First-principles data

crystal, space group, case, functional, remark, substitution energy E_sub [eV]
gamma-trititanium pentaoxide, -, "ruthenium on the titanium site (Ru_Ti) (site 2 of 2), 1 in every 12 substituted", GAM, doubtful: it includes the strain energy of another functional's geometry, 4.01
B2 PdAl, Pm-3m, "Bi substituting for Al, 1 in 16", TM, -, 2.43
MgAg2InF7 weberite, -, "mercury on the indium site (Hg_In), 1 in every 4 substituted", MACE-MPA-0 (machine-learned potential), -, 4.18
Si3CGe2, P3m1, "arsenic on the germanium site (As_Ge) (site 1 of 2), 1 in every 8 substituted", r²SCAN+rVV10, doubtful: it includes the strain energy of another functional's geometry, -0.13